At the DFT-r2SCAN level, MgCu4Au5 [P4/mmm] shows a C11 of 140 GPa, a C12 of 137 GPa, a C13 of 132 GPa, a C33 of 153 GPa, a C44 of 67.5 GPa and a C66 of 73.4 GPa.
According to DFT-r2SCAN, Ca2YBiO6 [R3] has a piezoelectric stress coefficient e_33 maximized over crystal orientation of 0.81 C/m2, a maximum longitudinal piezoelectric strain coefficient of 7.0 pC/N, a largest shear component of the piezoelectric strain tensor of 6.7 pC/N, a magnitude of the hydrostatic piezoelectric coefficient d_h of 3.0 pC/N, a max. longitudinal piezo voltage constant g of 50.9 mV m/N and a max. thickness-mode k² of 2.9 %.
At the DFT-r2SCAN level, CeMnNi4 [F-43m] shows a density of electronic states at ε_F of 0.45 per eV per atom.
At the DFT-PBEsol level, a (0001)-oriented surface of V4Mo [R-3m] (8.7 Å film) shows an electron work function of 3.79 eV.
At the DFT-HSE06 level, Ba4Mn2Hf2O11 [P4_2/mmc] shows a theoretical band-gap energy of 2.09 eV.
At the r2SCAN + spin-orbit coupling level, holes in C4H7N8NaO3 [P-1] (remark: The holes are so heavy that they may hop rather than move in bands, which the calculation assumes) shows a Seebeck coefficient (1e+18 cm⁻³ doping, 900 K) of 786 μV/K, a Seebeck coefficient (1e+19 cm⁻³ doping, 900 K) of 588 μV/K, a Seebeck coefficient (1e+20 cm⁻³ doping, 900 K) of 389 μV/K and a Seebeck coefficient (1e+21 cm⁻³ doping, 900 K) of 188 μV/K.
According to r2SCAN with HSE06 band edges, a nickel-on-antimony antisite in AgNiSbS3 [P2_12_12_1] (in the growth that favours it most) has an energy of formation for net charge +1 with the electron chemical potential at the VBM of 1.88 eV, an energy of formation for net charge 0 with the electron chemical potential at the VBM of 1.17 eV and an energy of formation for net charge -1 with the electron chemical potential at the VBM of 2.12 eV.
At the DFT-PBEsol level, RbCaF3 [Pm-3m] shows an elastic tensor component C33 of 115 GPa, an elastic tensor component C44 of 19.9 GPa and an elastic tensor component C66 of 19.9 GPa.
According to DFT-r2SCAN, Pd7Cu [I4/mmm] (on the lattice of Ag7Cu) has a DOS near E_F (about ±0.2 eV) of 1.738 states/eV per atom, a Hill-averaged shear modulus G_H of 24.94 GPa, a VRH Young's modulus of 67.75 GPa, an elastic tensor component C11 of 99.79 GPa, an elastic tensor component C12 of 65.12 GPa and an elastic tensor component C13 of 71.47 GPa.
According to r2SCAN+U+rVV10, TiGeO3 [R-3] has a net spin moment of 0.00 μ_B/atom.
At the DFT-r2SCAN level, ordered Hf0.2Zr0.8Fe [P4/mmm] shows a volume per atom of 16.0 Å³ per atom.
According to r2SCAN with HSE06 band edges, an oxygen vacancy in AgBiCr2O8 [I-4] (site 8g at 0.12 0.24 0.42) (remark: further charges may be stable; By its imaginary polar vibration the perfect crystal would distort at 0 K, and these numbers are for the undistorted form) has a luminescence band width at 300 K for capture of a hole by the defect with charge +1 of 0.56 eV.
At the r2SCAN+rVV10 level, a film of orthorhombic FeAl6 (111) on tetragonal NbAs (001) shows a shortest interfacial contact distance of 2.60 Å.
At the r2SCAN+rVV10 level, CdIn4I6 [P4/mnc] shows a distance to the convex hull of 3 meV atom⁻¹, a cohesive energy of the solid of 2.45 eV/atom, a crystal density of 5.66 g/cc and a formation energy with SOC of -0.554 eV/atom.
At the r2SCAN+rVV10 level, NpHCl2 [P6_3/mmc] shows a net spin moment of 0.00 μ_B/atom.
At the r2SCAN+U level, monoclinic Li2FeSiO4 [P2_1/c] shows a C44 of 50.3 GPa, a C55 of 51.9 GPa, a C66 of 44.0 GPa, a C15 of 26.3 GPa, a C25 of 10.0 GPa and a C35 of 26.2 GPa.
According to r2SCAN+U+rVV10, WOF3 [C2/m] has a largest sphere-integrated spin magnetisation of 0.42 μ_B.
At the r2SCAN with HSE06 band edges level, a sulfur self-interstitial in AgCuS [Pnma] (in the growth that favours it most) shows an energy of formation for net charge 0 with the electron chemical potential at the VBM of 1.39 eV and an energy of formation for net charge -2 with the electron chemical potential at the VBM of 3.67 eV.
At the DFT-r2SCAN level, a neutral selenium-on-sulfur antisite (3-fold site) in Mg3Pb3S4Se2 [C2] (36-atom cell) (remark: doubtful: a label or description may not fit the structure that was computed) shows a mean outward displacement of first-shell atoms from the defect site of 0.150 Å.
According to DFT-HSE06, Be3Mn4Ge3O12Se [P-43n] has a high-frequency dielectric constant of 3.19, a refr. index of 1.78, a refractive index anisotropy (Δn) of 0.000, a sub-gap reflectivity R of 0.079 and an electronic polarisability of 31.1 Å³ per formula unit.
At the DFT-r2SCAN level, Ag3Pd3IrO8 [C2/m] shows a resistivity × MFP, worst axis of 161 ×10⁻¹⁶ Ω m².
At the DFT-r2SCAN level, CsRb2KSb2O5 [Cm] shows an electron effective mass m* along a direction tilted 14° from the reciprocal axis a* of 0.85 mₑ, an effective electron mass in the b direction of 1.6 mₑ and an electron mass 14° off the c-axis of 4.8 mₑ.
At the r2SCAN + spin-orbit coupling level, holes in K2Ag4S3 [C2/m] (remark: The undoped crystal's own electrons and holes change the coefficient by 10 μV/K or more up to 10¹⁹ per cm³ at 600 K and up to 10¹⁹ at 900 K, and the second set's often at heavier doping and lower temperature too. Those values hang on the gap, and on giving electrons and holes the same relaxation time. r2SCAN usually makes a gap too narrow. HSE06 gives these bands a gap of 0.88 eV) shows a Seebeck coefficient (1e+18 cm⁻³ doping, 300 K) of 479 μV/K, a Seebeck coefficient (1e+19 cm⁻³ doping, 300 K) of 285 μV/K, a Seebeck coefficient (1e+20 cm⁻³ doping, 300 K) of 118 μV/K and a Seebeck coefficient (1e+21 cm⁻³ doping, 300 K) of 28 μV/K.
At the r2SCAN+rVV10 level, Ni11Ge2Se4 [P4mm] shows a plasma frequency of 2.92 eV, a root-mean-square Fermi velocity of 3.24 ×10⁵ m/s, a λ × ρ_0 of 19.9 ×10⁻¹⁶ Ω m², a smallest intraband plasma frequency of 0.58 eV, a plasma frequency along the direction where it is highest of 3.56 eV and a resistivity scaling figure of merit ρλ for the best axis of 13.5 ×10⁻¹⁶ Ω m².
According to DFT-r2SCAN, Li4Ca3Si2N6 [C2/m] has a distance to the convex hull of 0.0 meV atom⁻¹, a cohesive energy of the solid of 4.53 eV/atom and a crystal density of 2.87 g/cc.
At the DD-r2SCANH level, Cs2MgPbS4 [I-42m] shows a theoretical band-gap energy of 3.39 eV.
At the r2SCAN+rVV10 level, a film of cubic Ti2C (100) on cubic YPo (100) shows a work of separation W_sep of 1.35 J/m², a shortest interfacial contact distance of 2.54 Å and a work function of Ti2C minus that of YPo of 0.41 eV.
According to r2SCAN with HSE06 band edges, N on S's site in Cu2CdGeSe2S2 [C2] has a N_unpaired (q = 0) of 1 and a N_unpaired (q = -1) of 0.00.
At the DFT-r2SCAN level, SrIrZnSn [R3m] shows a width of the hyperbolic frequency range of 0.07 eV and a mean interband ε″ (800–2500 nm) of 33.
At the DFT-r2SCAN level, Sc4Hf [Cmmm] shows a C11 of 108 GPa, a C12 of 43.6 GPa, a C13 of 36.4 GPa, a C22 of 113 GPa, a C23 of 27.5 GPa and a C33 of 130 GPa.
At the HSE06+D3 level, TeCl3 [Cm] (at 4 GPa) shows a minimum optical phonon frequency ω_min at the Γ point (imaginary modes negative) of 53.40 1/cm.
At the DFT-r2SCAN level, Y4ZnIn [P4/mmm] shows a net spin moment of 0.00 μ_B/atom.